Simulation summary

crystal & symmetry & theory & unit cell volume (Z = 2) [Å³] \\
\hline
V3B4 & Immm & r2SCAN & 118.1 \\